Within r²SCAN, bcc barium is found to have a unit cell volume of 130.1 Å³, a number of atoms in the cell of 2 and a volume per atom of 65.05 Å³.
Zn₄CdHgS₆ in Pm, No. 6 was studied in Stillinger-Weber (force field), where its unit cell volume (Z = 1) equals 257.9 Å³ and its volume per atom equals 21.49 Å³.
Within r²SCAN, Ca₂Ga₇Ge in P4̄m2, No. 115 is found to have a unit cell volume of 201.8 Å³ and a number of formula units Z of 1.
Within PBE+D3, ordered GaP₀.₇₅As₀.₂₅ in Amm2, No. 38 is found to have a unit cell volume of 337.7 Å³ and a number of atoms in the cell of 16.
Na₂H₆SnO₆ in R3̄, No. 148 was studied in PET-OMat-S+D3(BJ) (machine-learned potential), where its unit cell volume (hexagonal axes, Z = 3) equals 427.3 Å³.
HfTi2GeO8 in Pmmm was studied in GGA-PBEsol, where its unit cell volume equals 129.3 Å³ and its number of formula units Z equals 1.
Sn₃Zn₃Se₅Te in P3m1, No. 156 was studied in GGA-PBEsol, where its unit cell volume (Z = 1) equals 350.8 Å³.
Within r²SCAN, LiOsWO₆ in P4₂nm, No. 102 is found to have a unit cell volume (Z = 2) of 195.5 Å³.
Within GGA-PBE, BaIn₄Sn₃ in P4/mmm, No. 123 is found to have a unit cell volume (8 atoms) of 259.8 Å³.
Within PET-OMat-S (machine-learned potential), tantalum trialuminide (TaAl₃) in P6₃/mmc, No. 194 is found to have a unit cell volume of 128.9 Å³ and a number of atoms in the cell of 8.
Ca₂ScBiO₆ in R3̄, No. 148 was studied in GGA-PBEsol, where its unit cell volume (hexagonal axes) equals 395.6 Å³ and its number of atoms in the cell equals 30.
Within rev-vdW-DF2, cubic Laves phase NaPt₂ is found to have a unit cell volume of 427.7 Å³, a number of atoms in the cell of 24 and a volume per atom of 17.82 Å³.
Within r2SCAN+D4, demicheleite-(Cl) (bismuth sulfochloride) in Pnma, No. 62 is found to have a unit cell volume of 313.0 Å³ and a number of formula units Z of 4.
Ba₅Sr₂Pd in I4/m, No. 87 was studied in r²SCAN, where its unit cell volume (32 atoms) equals 1693 Å³.
MnRu₂As in Fm3̄m, No. 225 was studied in r2SCAN+rVV10, where its unit cell volume equals 213.8 Å³, its number of formula units Z equals 4 and its volume per atom equals 13.36 Å³.
Ni₃MoO₆ in P1̄, No. 2 was studied in r2SCAN+U, where its unit cell volume equals 422.8 Å³ and its number of atoms in the cell equals 40.